First-principles data

ZnGaON (space group #156)
functional: HSE
unit cell volume (Z = 1): 46.44 Å³

Ta2Mo3 (space group R-3m)
functional: r²SCAN
unit cell volume (hexagonal axes): 247.0 Å³
number of atoms in the cell: 15
volume per atom: 16.47 Å³

GeGaInSe4 (space group #119)
functional: GGA-PBEsol
unit cell volume: 319.6 Å³
number of atoms in the cell: 14
volume per atom: 22.83 Å³

MgSc2WN4 (space group #194)
functional: r²SCAN
unit-cell volume (Z = 2): 169.9 Å³